DFT results

crystal  symmetry  functional  remark  result
orthorhombic TiNd<sub>2</sub>O<sub>5</sub>  -  r2SCAN  -  largest phonon frequency in the Brillouin zone 868 cm⁻¹; ω<sub>LO</sub>,max at Γ 868 cm⁻¹; phonon band center 336 cm⁻¹; Debye temperature from the first moment of the phonon density of states 645 K; max. phononic bandgap width 66 cm⁻¹; zero-point energy 62.5 meV/atom
AgGaAl<sub>4</sub>S<sub>8</sub> (silver gallium aluminum sulfide)  No. 111  r2SCAN  -  largest phonon frequency in the Brillouin zone 517 cm⁻¹; phonon band center 261 cm⁻¹; Debye temperature from the first moment of the phonon density of states 500 K; max. phononic bandgap width 10 cm⁻¹; zero-point energy 48.5 meV/atom; isochoric specific heat capacity (298 K) 0.552 J/g·K
CuGeSiP<sub>3</sub>  No. 8  r2SCAN  may be too low, without LO-TO splitting  largest phonon frequency in the Brillouin zone 514 cm⁻¹
CaRe<sub>3</sub>(OH)<sub>3</sub>S<sub>4</sub>·3H<sub>2</sub>O  No. 147  r²SCAN+rVV10  -  largest phonon frequency in the Brillouin zone 3652 cm⁻¹; phonon band center 835 cm⁻¹; Debye temperature from the first moment of the phonon density of states 1603 K; max. phononic bandgap width 1478 cm⁻¹; zero-point energy 155.4 meV/atom; isochoric specific heat capacity (298 K) 0.426 J/g·K
CoN (cobalt nitride)  No. 216  r2SCAN  -  largest phonon frequency in the Brillouin zone 636 cm⁻¹; phonon band center 367 cm⁻¹; Debye temperature from the first moment of the phonon density of states 704 K; max. phononic bandgap width 188 cm⁻¹; zero-point energy 68.3 meV/atom; isochoric specific heat capacity (298 K) 0.512 J/g·K
HfZrC<sub>2</sub> (hafnium zirconium carbide)  No. 123  r2SCAN  -  largest phonon frequency in the Brillouin zone 695 cm⁻¹; phonon band center 367 cm⁻¹; Debye temperature from the first moment of the phonon density of states 705 K; max. phononic bandgap width 93 cm⁻¹; zero-point energy 68.3 meV/atom; isochoric specific heat capacity (298 K) 0.256 J/g·K
monoclinic UBr2Cl2  C2/m, #12  r²SCAN+rVV10  -  largest phonon frequency in the Brillouin zone 287 cm⁻¹; ω<sub>LO</sub>,max at Γ 279 cm⁻¹; phonon band center 130 cm⁻¹; Debye temperature from the first moment of the phonon density of states 249 K; max. phononic bandgap width 19 cm⁻¹; zero-point energy 24.1 meV/atom
alpha-Bi<sub>2</sub>B<sub>8</sub>O<sub>15</sub>  -  r2SCAN  -  largest phonon frequency in the Brillouin zone 1558 cm⁻¹; ω<sub>LO</sub>,max at Γ 1558 cm⁻¹; phonon band center 628 cm⁻¹; Debye temperature from the first moment of the phonon density of states 1205 K; max. phononic bandgap width 55 cm⁻¹; zero-point energy 116.9 meV/atom